stishovite (SiO2) (space group P42/mnm) was studied in PBE, where its volume of the conventional unit cell equals 48.27 Å³, its number of atoms in the cell equals 6 and its volume per atom equals 8.046 Å³.